Calculated properties

| compound | space group | functional | electron occupation of the 5d subshell per lanthanum atom | occupied La 5d band center relative to the Fermi level [eV] | electron occupation of the 4f subshell per lanthanum atom | occupied La 4f band center relative to the Fermi level [eV] | electron occupation of the 3d subshell per manganese atom | occupied Mn 3d band center relative to the Fermi level [eV] |
|---|---|---|---|---|---|---|---|---|
| LaMnFeSi$_2$ | I$\bar{4}$m2 | r2SCAN meta-GGA | 2.4 | -2.70 | 0.2 | -1.91 | 5.7 | -2.77 |